Computed values

At the optPBE-vdW level, Si1 Sn1 (R3̄m) shows a volume of the unit cell (hexagonal axes, 12 atoms) of 338.1 Å³.